{"compound": "Cs3TaO8", "space_group": "I-42m", "system": "+3% biaxial strain in the (110) plane, other dimensions held", "method": "DFT (LDA)", "remark": "doubtful", "harmonic mean of the directional hole effective masses [m0]": 4.067}
{"compound": "TlCl", "space_group": "Pm-3m", "method": "r2SCAN+rVV10", "ΔHf [eV atom⁻¹]": -1.21, "expt.": "formation enthalpy -204.1 kJ/mol (298 K)"}